Simulation summary

formula, space group, functional, remark, result
Zr2FeSi2, #127, r2SCAN, -, largest atomic moment 2.57 μB; magnetisation 0.00 T; size of the spin polarisation at Fermi level 0.00 %; lead of parallel spins over the best other order -52 meV per magnetic atom
ReFeNi2, #47, r2SCAN, -, largest atomic moment 3.00 μB; magnetisation 0.99 T; size of the spin polarisation at Fermi level 1 %; lead of parallel spins over the best other order 14 meV per magnetic atom
MnZr3N5, #14, r2SCAN, -, largest atomic moment 3.17 μB; magnetisation 0.00 T; lead of parallel spins over the best other order -27 meV per magnetic atom
LaAgO3, #167, r2SCAN, the magnetic order is undecided, largest atomic moment 0.16 μB; magnetisation 0.00 T; size of the spin polarisation at Fermi level 0.00 %; lead of parallel spins over the best other order -1 meV per magnetic atom
Ca3MgFe2(CO3)6, #2, r2SCAN+U, -, largest atomic moment 3.49 μB; magnetisation 0.00 T; lead of parallel spins over the best other order -2 meV per magnetic atom
CuAl2O4, Imma, r2SCAN+U, -, largest atomic moment 0.72 μB; magnetisation 0.00 T; lead of parallel spins over the best other order -2.2 meV per magnetic atom
Ti2V3O10, #31, HSEsol, the magnetic order is undecided, largest atomic moment 0.78 μB; magnetisation 0.24 T; lead of parallel spins over the best other order -1 meV per magnetic atom
Bi3Ta13O36, P1, r2SCAN, -, largest atomic moment 0.80 μB; magnetisation 0.00 T; lead of parallel spins over the best other order -1 meV per magnetic atom